DFT results

Calculations on rhombohedral Sc<sub>2</sub>CrBe<sub>3</sub> [R-3m, No. 166] (nonmagnetic calculation) with r2SCAN yield a density of 3.48 g/cm³, a cohesive energy of 3.75 eV/atom and a states at Fermi level of 0.63 per eV per atom.
Calculations on rhombohedral NaAcTe<sub>2</sub> [R-3m, No. 166] with r²SCAN+rVV10 yield a density of 5.77 g/cm³, an energy above competing phases of -18 meV/atom and a cohesive energy of 4.13 eV/atom.
Calculations on cubic LiMgB [F-43m, No. 216] with PBEsol yield a density of 1.59 g/cm³ and a states at Fermi level of 0.61 per eV per atom.
Calculations on NaVO3 [C2/c] (no spin) with r2SCAN yield a density of 3.47 g/cm³ and a cohesive energy of 5.20 eV/atom. In experiments on NaVO3 (β, metamunirite, Pnma), the density is 2.92 g/cm³ (calculated from unit cell, X-ray).
With PBE, we obtain for orthorhombic LaBi<sub>3</sub>O<sub>2</sub>S<sub>4</sub> [Pmma, No. 51] a density of 6.68 g/cm³ and a cohesive energy of 4.24 eV/atom.
With PBE, we obtain for monoclinic KB<sub>3</sub>O<sub>4</sub>F<sub>2</sub> [P2<sub>1</sub>, No. 4] a density of 1.80 g/cm³ and a cohesive energy of 6.05 eV/atom.
With r2SCAN, we obtain for SrRh2Ge2 [I4/mmm] a density of 7.64 g/cm³, an energy above competing phases of -110 meV/atom, a cohesive energy of 4.94 eV/atom and a states at Fermi level of 0.27 per eV per atom.
Calculations on Li2MgSn [Fm-3m] with r2SCAN yield a density of 3.55 g/cm³, an energy above competing phases of 45 meV/atom, a cohesive energy of 2.39 eV/atom and a states at Fermi level of 0.20 per eV per atom.
Calculations on scheelite-type yttrium orthovanadate with r2SCAN yield a density of 4.78 g/cm³, an energy above competing phases of 23 meV/atom and a cohesive energy of 6.63 eV/atom. Experiment gives YVO4 (I41/amd) a density of 4.22 g/cm³ (298 K).
Calculations on tetragonal CsNi<sub>2</sub>S<sub>2</sub> [I4/mmm, No. 139] with PBE yield a density of 5.01 g/cm³, an energy above competing phases of 84 meV/atom, a cohesive energy of 3.87 eV/atom and a states at Fermi level of 0.92 per eV per atom.
Calculations on rhombohedral magnesium aluminate [R3m, No. 160] with r2SCAN yield a density of 3.60 g/cm³ and a cohesive energy of 6.10 eV/atom. In the lab, MgAl2O4 (Fd-3m) shows a cohesive energy of 6.101 eV per atom. In the lab, MgAl2O4 (spinel, Fd-3m) shows a density of 3.55 g/cm³ (specific gravity of mineral).
Calculations on rhombohedral Sr<sub>4</sub>N<sub>2</sub>IF [R-3m, No. 166] with r2SCAN yield a density of 4.78 g/cm³, an energy above competing phases of 17 meV/atom and a cohesive energy of 4.03 eV/atom.